When Tl3ScF6 [Fm-3m] is calculated with r2SCAN, the electric field gradient Vzz at Sc is 0.00 ×10²¹ V/m², the electric field gradient Vzz at F is 1.30 ×10²¹ V/m² and the (Vxx − Vyy)/Vzz at the F site is 0.00.
When CsLaHgTe3 [Cmcm] is calculated with r²SCAN+rVV10, the me* is 0.30 m₀.
When Ba2PaPuO6 [P21/c] is calculated with r²SCAN+U, the volume per atom is 17.4 Å³/atom.
When K2UOSe3 [Immm, orthorhombic] is calculated with r²SCAN shifted to the HSE06 gap with spin–orbit coupling, the theoretical onset energy in excess of the band gap Eg is 0.09 eV, the absorption coefficient at 589 nm from direct transitions is 14 per μm and the theoretical maximum power conversion efficiency of a 0.5 μm thick solar cell from direct absorption is 27.9 %.
We ran r²SCAN+rVV10 on In2GaBi [P4/mmm] (remark: elastically unstable) and found that its elastic modulus c11 is 41.4 GPa, its elastic modulus c12 is 51.9 GPa, its elastic modulus c13 is 45.3 GPa, its elastic modulus c33 is 52.2 GPa, its elastic modulus c44 is 4.1 GPa and its elastic modulus c66 is 14.7 GPa.
We ran r²SCAN+U on Na5Fe2(CO3)2(PO4)2 [Pm, monoclinic] and found that its distance between the nearest carbon and oxygen atoms is 1.24 angstrom, its distance between the nearest phosphorus and oxygen atoms is 1.52 angstrom, its distance between the nearest iron and oxygen atoms is 1.97 angstrom and its distance between the nearest sodium and oxygen atoms is 2.23 angstrom.
We ran r2SCAN on the Mg-Pd-Pt compound MgPd6Pt5 [Cmmm, orthorhombic] and found that its resistivity–mean free path product along the worst axis is 10.4 ×10⁻¹⁶ Ω m².
We ran r2SCAN on the Zr-Ti compound Zr3Ti [Pmmn, orthorhombic] and found that its electric field gradient Vzz at Ti is 1.39 ×10²¹ V/m², its (Vxx − Vyy)/Vzz at the Ti site is 0.18, its Ti NQCC (absolute value) is 8.30 MHz and its maximum titanium nuclear quadrupole resonance (NQR) frequency is 1.77 MHz.